First-principles data

- LaY2AlO in No. 123: r2SCAN meta-GGA abs. cross section per particle volume (small sphere in water, 400–700 nm) 21 μm²/μm³, abs. cross section per particle volume (small sphere in water, 700–1350 nm) 4.3 μm²/μm³
- Nb2(PO4)3 in No. 15, neutral niobium-site vacancy, Nb-rich: r2SCAN meta-GGA formation energy without structural relaxation 12.40 eV
- CuAgAu6 in No. 123: r2SCAN meta-GGA optical dielectric constant (real part, 633 nm) -10, ε2 at 633 nm 3.3
- Mo3Pt–Al2O3 interface: r2SCAN meta-GGA (remark: a learned potential made the glass; this method failed a lab check: effective work function on HfO₂) effective work function of the metal on the dielectric 4.21 eV
- MgZn5S4Te2 in No. 8: r2SCAN meta-GGA minimum optical phonon frequency ω_min at the Γ point (imaginary modes negative) 46.12 cm-1, average ε∞ 5.908, long-wavelength index of refraction (isotropic average) 2.431
- Gd2GeAt2 in No. 166: r2SCAN+rVV10 cell volume per atom 34.6 Å3/atom
- K2MnTe2 in No. 72: r2SCAN+rVV10 total magnetic moment per atom 0.00 μB/atom
- BaI2 in No. 189: r2SCAN+rVV10 incompressibility 26 GPa
- LiCu2VO4 in No. 31, (110) slab: r2SCAN meta-GGA surface energy 0.39 J/m²
- YZn12 in No. 139: r2SCAN meta-GGA ε2^inter(3 eV) 19, ε2^inter(5 eV) 4.6
- EuBi2 in Cmcm: r2SCAN+rVV10 formation energy -0.76 eV per atom
- Ni2PtAl3 in P-3m1: r2SCAN meta-GGA orbital-resolved DOS at EF for Ni 3d (eV⁻¹ per Ni atom) 0.49, orbital-resolved DOS at EF for Pt 5d (eV⁻¹ per Pt atom) 0.24, orbital-resolved DOS at EF for Al 3p (eV⁻¹ per Al atom) 0.23
- Na3GeTe3 in No. 14: HSE06 hybrid DFT computed band-gap energy 2.06 eV
- BaSnBi2 in No. 63: r2SCAN+rVV10 (remark: metallic, and in good metals electrons carry most of the heat) B/G 4.31, vl 2.50 km s⁻¹, transverse speed of sound 1.05 km s⁻¹, average sound velocity 1.19 km s⁻¹, Debye temperature θD 109 K, minimum lattice thermal conductivity κ_min 0.24 W m-1 K-1
- amorphous Bi–Hf–Ta–O (20.7 at.% Bi, 8.6 at.% Hf, 6.4 at.% Ta and 64.3 at.% O): r2SCAN+rVV10 (remark: a learned potential made the glass) isochoric specific heat capacity from harmonic phonons at 100 K 0.126 J/(g K), isochoric specific heat capacity from harmonic phonons at 150 K 0.172 J/(g K), isochoric specific heat capacity from harmonic phonons at 200 K 0.207 J/(g K), isochoric specific heat capacity from harmonic phonons at 250 K 0.231 J/(g K), isochoric specific heat capacity from harmonic phonons at room temperature 0.249 J/(g K), isochoric specific heat capacity from harmonic phonons at 400 K 0.271 J/(g K)
- Ca3Au4Zn2In2 in No. 164, neutral indium-on-zinc antisite defect, 33-atom cell, from the pure elements: SG4 (remark: doubtful: it includes the strain energy of another functional's geometry) E_f -0.30 eV
- Mg2Zn5Ga4 in No. 71: r2SCAN meta-GGA abs. cross section per particle volume (small sphere in water, 400–700 nm) 6.4 μm²/μm³, abs. cross section per particle volume (small sphere in water, 700–1350 nm) 2.3 μm²/μm³
- Li2BaSi in No. 59, electron transport: HSE06+SOC thermopower S with 1e+18 carriers/cm³ at 900 K 15 μV K⁻¹, thermopower S with 1e+19 carriers/cm³ at 900 K 11 μV K⁻¹, thermopower S with 1e+20 carriers/cm³ at 900 K -26 μV K⁻¹, thermopower S with 1e+21 carriers/cm³ at 900 K -63 μV K⁻¹
- BeV2O6 in C2/c: r2SCAN meta-GGA energy above the convex hull 6 meV per atom, cohesive energy 5.94 eV per atom, crystal density 2.54 g/cm³
- AgBiSCl2 in No. 63, nitrogen substituting for sulfur: r2SCAN with HSE06 band edges no. of unpaired electrons for defect charge 0 1, no. of unpaired electrons for defect charge -1 0.00
- LaMg5Ag2 in No. 71: r2SCAN meta-GGA temperature coefficient of resistivity at room temperature 0.35 % per K, 77 K resistivity 3.3 uOhm cm, 300 K resistivity of a 8 nm line along the most conductive of the three axes 24 uOhm cm, current-weighted carrier mean free path ℓ (300 K) 8.3 nm, transport relaxation time τtr (Drude model, 300 K) 11 fs, electron thermal conductivity ke at room temperature (WF law) 43 W m-1 K-1
- BaTa4S6 in No. 123: DFT (PBEsol) incompressibility 115 GPa
- Hf4ZnC3 in No. 194: r2SCAN meta-GGA orbital-resolved DOS at EF for Hf 5d (eV⁻¹ per Hf atom) 0.30, orbital-resolved DOS at EF for Zn 3d (eV⁻¹ per Zn atom) 0.012, orbital-resolved DOS at EF for C 2p (eV⁻¹ per C atom) 0.058
- a-Ge24Si26Te26Se24 (at.%): r2SCAN+rVV10 (remark: a learned potential made the glass) mass per unit volume 4.276 g/cm³, Young's modulus 27.075 GPa, average atomic coordination 2.983, mean nearest-neighbour bond distance 2.477 Å, formation energy per atom -0.062 eV per atom
- CePrN2 in R-3m: r2SCAN meta-GGA Ce–N nearest-neighbor distance 2.51 Å, Pr–N nearest-neighbor distance 2.62 Å
- Cs4B6Bi5Sb6 in No. 196, temperature: 300: Boltzmann equation in r2SCAN average frequency-normalised phonon broadening at room temperature at the r2SCAN level 3.9 %
- Ti10B3C3Si4 in No. 10: r2SCAN+D3(BJ)-ATM DOS near EF (about ±0.4 eV) 0.306 states/eV per atom
- Tl2MoO2F4 in Ama2: r2SCAN meta-GGA electron effective mass along the c axis 7.2 m_0, conduction-band effective mass along b 8.6 m_0, electron effective mass along [100] 8.6 m_0
- Sc6SnSb5 in No. 12: r2SCAN+rVV10 tin electric field gradient (Vzz) 0.99 ×10²¹ V/m², η of the EFG at Sn 0.08
- Ba2TiSnO6 in No. 225: r2SCAN meta-GGA (remark: without LO-TO splitting) ω_max(Γ) 755 cm-1
- CuIn2PSe2 in No. 119, electron transport: r2SCAN+SOC (remark: The undoped crystal's own electrons and holes change the coefficient by 10 μV/K or more up to 10¹⁸ per cm³ at 600 K and up to 10¹⁹ at 900 K, and the second set's often at heavier doping and lower temperature too. Those values hang on the gap, and on giving electrons and holes the same relaxation time. r2SCAN usually makes a gap too narrow) maximum S²σ/τ at 900 K 5.3 ×10¹⁰ W/(m K² s)
- Ta2Cu in No. 140: r2SCAN meta-GGA λ at the reflectance dip 420 nm, dip reflectivity R_dip 50 %